DFT results

Within r²SCAN, orthorhombic Fr₂SnAs₂ in Ibam is found to have a unit-cell volume of 843.0 Å³ and a number of formula units Z of 4.